DFT results

Q: What does r2SCAN+rVV10, harmonic give for PtSnSi (space group R-3m, #166)?
A: The lowest optical phonon frequency ω_opt(Γ) in r2SCAN (< 0 if imaginary) is 54 cm-1, the r2SCAN maximum zone-center phonon frequency without the nonanalytic correction is 340 cm-1, the r2SCAN minimum phonon frequency ω_min over cell-doubling modes (< 0 if imaginary) is 35 cm-1, the max. imag. phonon freq. (r2SCAN, listed as negative, 0 if none) is 0 cm-1, the max. phonon freq. (r2SCAN) is 373 cm-1 and the r²SCAN mean phonon frequency is 172 cm-1.

Q: What does r2SCAN, harmonic give for Ca7Pb6La2Ge6Si3O34 (space group P-6)?
A: The lowest optical phonon frequency ω_opt(Γ) in r2SCAN (< 0 if imaginary) is 38 cm-1, the r2SCAN maximum zone-center phonon frequency without the nonanalytic correction is 1062 cm-1, the r2SCAN minimum phonon frequency ω_min over cell-doubling modes (< 0 if imaginary) is 31 cm-1, the max. imag. phonon freq. (r2SCAN, listed as negative, 0 if none) is 0 cm-1, the max. phonon freq. (r2SCAN) is 1062 cm-1 and the r²SCAN mean phonon frequency is 354 cm-1.

Q: What does r2SCAN, harmonic give for β1-NiZn (space group P4/mmm)?
A: The lowest optical phonon frequency ω_opt(Γ) in r2SCAN (< 0 if imaginary) is 226 cm-1, the r2SCAN maximum zone-center phonon frequency without the nonanalytic correction is 264 cm-1, the r2SCAN minimum phonon frequency ω_min over cell-doubling modes (< 0 if imaginary) is 63 cm-1, the max. imag. phonon freq. (r2SCAN, listed as negative, 0 if none) is 0 cm-1, the max. phonon freq. (r2SCAN) is 278 cm-1 and the r²SCAN mean phonon frequency is 183 cm-1.

Task: estimate the r2SCAN+rVV10, harmonic result for Sc5SiTe4 (space group R-3m) (element: Te).
Answer: lowest optical phonon frequency ω_opt(Γ) in r2SCAN (< 0 if imaginary) 63 cm-1, r2SCAN maximum zone-center phonon frequency without the nonanalytic correction 316 cm-1, r2SCAN minimum phonon frequency ω_min over cell-doubling modes (< 0 if imaginary) 31 cm-1, max. imag. phonon freq. (r2SCAN, listed as negative, 0 if none) 0 cm-1, max. phonon freq. (r2SCAN) 333 cm-1 and r²SCAN mean phonon frequency 165 cm-1

Task: estimate the r2SCAN, harmonic result for ordered Hf0.5Zr0.5Al3 (space group I4mm, #107).
Answer: lowest optical phonon frequency ω_opt(Γ) in r2SCAN (< 0 if imaginary) 127 cm-1, r2SCAN maximum zone-center phonon frequency without the nonanalytic correction 343 cm-1, r2SCAN minimum phonon frequency ω_min over cell-doubling modes (< 0 if imaginary) 70 cm-1, max. imag. phonon freq. (r2SCAN, listed as negative, 0 if none) 0 cm-1, max. phonon freq. (r2SCAN) 374 cm-1 and r²SCAN mean phonon frequency 237 cm-1

Q: What does r2SCAN, harmonic give for Pd5Ag2Sb (space group I4/mmm, #139)?
A: The lowest optical phonon frequency ω_opt(Γ) in r2SCAN (< 0 if imaginary) is 88 cm-1, the r2SCAN maximum zone-center phonon frequency without the nonanalytic correction is 198 cm-1, the r2SCAN minimum phonon frequency ω_min over cell-doubling modes (< 0 if imaginary) is -19 cm-1, the max. imag. phonon freq. (r2SCAN, listed as negative, 0 if none) is -19 cm-1 and the max. phonon freq. (r2SCAN) is 201 cm-1.